KNi2CoO6 (C2/m) by r²SCAN+U => formation energy from the elements -1.16 eV per atom
YOBr (R-3m) by r²SCAN+rVV10 => mean atomic volume 20.8 A^3/atom
LiBO2 (P2_12_12_1), gap: HSE06, wavelength: 193, thickness: 500 by r²SCAN with independent particles and HSE06's gap, at 193 nm => n at 193 nm (for ħω < direct E_g) 1.74, optical birefringence at λ = 193 nm (provided ħω is below the direct bandgap) 0.009
Pb2MgF6 (P4_2/mnm) by HSE06 => magnetization M 0.00 Bohr magnetons per atom